Computed values

According to DFT-r2SCAN, Ir2NbGa (space group I4/mmm) has a magnitude of the Ga quadrupole coupling constant of 13.0 MHz and a max. NQR freq. (Ga) of 6.51 MHz.

At the DFT-r2SCAN level, HfTi2Ir3 (space group P4/mmm) shows an imaginary dielectric function ε2 (interband only) at 0.5 eV of 65, an imaginary dielectric function ε2 (interband only) at 0.75 eV of 49, an imaginary dielectric function ε2 (interband only) at 1 eV of 25, an imaginary dielectric function ε2 (interband only) at 1.25 eV of 24, an imaginary dielectric function ε2 (interband only) at 1.5 eV of 22 and an imaginary dielectric function ε2 (interband only) at 2 eV of 28.